Calculated properties

With DFT (r2SCAN), we obtain for Cd2Mg3O5 (space group P63/mmc) a volume of the conventional unit cell of 217.8 Å³, a number of atoms in the cell of 20 and a volume per atom of 10.89 Å³.

With hybrid DFT (HSE06), we obtain for HfTaCu (space group P4/nmm) a volume of the conventional unit cell (6 atoms) of 104.5 Å³.

Calculations on Cd6SnSiNF (space group F-43m) with DFT-PBEsol yield a volume of the conventional unit cell of 786.4 Å³ and a number of atoms in the cell of 40.

Calculations on MgAgCsI4 (space group I222) with r²SCAN+rVV10 yield a volume of the conventional unit cell (Z = 2) of 601.4 Å³.

Calculations on InS (space group Pnnm) with DFT-PBE yield a volume of the conventional unit cell of 208.9 Å³ and a number of formula units Z of 4.

With rev-vdW-DF2, we obtain for YLiSeTe (space group R3m) a volume of the conventional unit cell (hexagonal axes, 12 atoms) of 304.3 Å³ and a volume per atom of 25.36 Å³.

Calculations on Ag2TeS3 (space group Cc) with hybrid DFT (HSE06) yield a volume of the conventional unit cell of 583.1 Å³, a number of formula units Z of 4 and a volume per atom of 24.30 Å³.

Calculations on Cu2AsCl (space group P-6m2) with DFT (LDA) yield a volume of the conventional unit cell (Z = 3) of 217.1 Å³.

Calculations on GaPt2Sc (space group I-4m2) with DFT-PBEsol yield a volume of the conventional unit cell (Z = 2) of 125.5 Å³ and a volume per atom of 15.69 Å³.

Calculations on CuKBr4 (space group P21/c) with r²SCAN+rVV10 yield a volume of the conventional unit cell of 351.7 Å³ and a number of atoms in the cell of 12.

With DFT (r2SCAN), we obtain for Al2In4N3Sb3 (space group P3m1) a volume of the conventional unit cell of 270.2 Å³, a number of atoms in the cell of 12 and a volume per atom of 22.52 Å³.

With DFT (r2SCAN), we obtain for PdLaSi2 (space group Cmcm) a volume of the conventional unit cell (16 atoms) of 315.2 Å³ and a volume per atom of 19.70 Å³.

Calculations on CuGe2Sb2 (space group R-3m) with r²SCAN+rVV10 yield a volume of the conventional unit cell (hexagonal axes) of 1444 Å³ and a number of atoms in the cell of 60.

Calculations on PtNiFe2 (space group I4/mmm) with DFT (r2SCAN) yield a volume of the conventional unit cell (Z = 2) of 100.6 Å³.

Calculations on WHfO5 (space group Pm) with DFT-PBEsol yield a volume of the conventional unit cell (14 atoms) of 179.6 Å³.

Calculations on Sn3Si3C2 (space group P3m1) with DFT (LDA) yield a volume of the conventional unit cell of 137.1 Å³ and a number of formula units Z of 1.